Computed values

crystal; space group; system; theory; remark; result
tetragonal ZrHf4Co; No. 123; [001] axis strained uniaxially by -2.4%; SevenNet-l3i5 (machine-learned potential); -; mean atomic volume 20.0 A^3/atom
P4/nmm CaHBr(001) on I-42d AgInTe2(110); -; -; r²SCAN+rVV10 with HSE06 band edges; -; "VBM of the film relative to the substrate -2.19 eV; CBM of the film relative to the substrate 2.17 eV"
CsKCdF4; I4mm; -; r²SCAN shifted to the HSE06 gap; -; "n⊥c (λ = 589 nm) 1.49; nc(589 nm) 1.50"
amorphous Si32As24Se44; -; -; r²SCAN with HSE06's shift; "a learned potential made the glass; this method failed a lab check: Tauc gap, between like materials"; computed Tauc gap 2.034 eV
RuNiPt5Al; Pmm2; -; SevenNet-l3i5 (machine-learned potential); -; mean atomic volume 14.7 A^3/atom
monoclinic Zr4Nb2Au3C3; No. 15; -; DFT-r2SCAN; -; "principal component of the electric field gradient at the niobium site 3.38 ×10²¹ V/m²; EFG asymmetry parameter η at the Nb site 0.08; abs(CQ) for Nb 26.2 MHz; highest NQR transition frequency for Nb 4.36 MHz"
orthorhombic Ni2InSn; No. 25; -; DFT-r2SCAN; -; "interband ε2 at 3 eV 12; interband ε2 at 5 eV 8.2"
LiScO2; I41/amd; Sc vacancy, in the growth that favours it most; r²SCAN with HSE06 band edges; further charges may be stable; "charge-state +1 formation energy (EF at the VB maximum) 4.33 eV; charge-state 0 formation energy (EF at the VB maximum) 5.63 eV; charge-state -1 formation energy (EF at the VB maximum) 7.26 eV; charge-state -2 formation energy (EF at the VB maximum) 7.77 eV; charge-state -3 formation energy (EF at the VB maximum) 9.51 eV"
rhombohedral MgGeBr4; No. 166; -; DFT-HSE06; -; "computed minimum direct band gap 3.37 eV; computed band-gap energy (incl. SOC) 3.14 eV"
Zr2Cu; I4/mmm; -; DFT-r2SCAN; -; "phonon cut-off frequency ν_max 214 cm⁻¹; first moment of the normalized phonon density of states 135 cm⁻¹; θD (from mean phonon frequency) 259 K; largest gap in the phonon spectrum 0 cm⁻¹; energy of zero-point lattice vibrations 25.1 meV/atom; cv at 298 K 0.292 J/(g K)"
orthorhombic Cs2Rb3AgO2Te; No. 25; -; DFT-r2SCAN; -; "highest zone-center phonon frequency of the computed cell 523.3 cm⁻¹; mixing energy relative to Cs5AgO2Te and Rb5AgO2Te in the P4/mmm structure 4.859 meV/atom"
Ruddlesden-Popper Ba3Zr2S7; No. 136; -; r²SCAN+rVV10 shifted to the HSE06 gap; -; "n⊥c (λ = 589 nm) 3.01; nc(589 nm) 2.96"
TaVNi6; Pmm2; 1 + 1 superlattice; LAK; -; electronic DOS in a window of about ±0.4 eV centered on the Fermi energy 0.719 states/eV per atom
Y2Te4O11; C2/c; at 600 K; DFT-r2SCAN; -; "a-axis phonon thermal conductivity κph 2.0 W/m-K; lattice thermal conductivity κl in the b direction 1.6 W/m-K; c-axis phonon thermal conductivity kph 1.5 W/m-K"
tetragonal Zr3VFe4; No. 123; -; DFT-r2SCAN; -; "worst-axis ρ0λ 14.4 ×10⁻¹⁶ Ω m²; spin polarization of the current 39 %"
trigonal CsTlUBr6; No. 163; -; r²SCAN+U; -; mean atomic volume 46.2 A^3/atom
W2Co3Ni3; R32; -; MACE-MPA-0 (machine-learned potential); -; "elastic constant C44 98.22 GPa; Hill-averaged Poisson ratio 0.369; vL (polycrystal) 5.514 km/s; transverse wave speed cT in a polycrystalline solid 2.513 km/s; θD from elastic constants 367.7 K"
monoclinic Na3BiSiO4(CO3); No. 11; -; DFT-r2SCAN; -; energy separation between the two highest valence bands 0.00 eV
trigonal Ti3Fe8Al; No. 156; neutral missing Fe atom (VFe) (site 1 of 4), 36-atom simulation cell; DFT-r2SCAN; doubtful; "average outward displacement of the defect's nearest neighbors -0.106 angstrom; largest atomic shift in the host crystal 0.118 angstrom"
rhombohedral TlSc3(BO3)4; No. 155; -; DFT-r2SCAN; -; "Tl 6s electron count per atom (filled states) 0.9; occupied Tl 6s band center relative to the valence band maximum -5.29 eV; Tl 6p electron count per atom (filled states) 0.7; occupied Tl 6p band center relative to the valence band maximum -3.38 eV; Sc 3d electron count per atom (filled states) 1.1; occupied Sc 3d band center relative to the valence band maximum -3.09 eV"
rhombohedral ZnP2N4; No. 148; -; DFT-r2SCAN; -; "principal component of the electric field gradient at the zinc site 3.29 ×10²¹ V/m²; EFG asymmetry parameter η at the Zn site 0.90; abs(CQ) for Zn 9.69 MHz; highest NQR transition frequency for Zn 2.61 MHz"
hexagonal Al2(SeO3)3·6H2O; No. 190; -; r²SCAN+rVV10; -; "ΔE_hull 2 meV/atom; cohesive energy per atom 4.08 eV/atom; theoretical density 2.60 g/cc"
hexagonal SrRh6Si4; No. 187; -; DFT-r2SCAN; -; density of states at the Fermi level 0.31 per eV per atom
tetragonal ordered Mg0.5Cd0.25Zn0.25S; No. 121; temperature: 300; Boltzmann equation in the hybrid HSE06; -; "average lattice thermal conductivity at 300 K from the Boltzmann transport equation (HSE06) 10.57 W/m-K; lattice thermal conductivity along the least conductive direction at 300 K (BTE, HSE06) 8.62 W/m-K; κL,max/κL,min at 300 K (HSE06, BTE) 1.34; mode-averaged relative phonon linewidth ⟨Γ/ω⟩ (HSE06 + BTE, 300 K) 1.10 %; κC/(κP + κC) at 300 K (phonon BTE, HSE06) 1.00 %"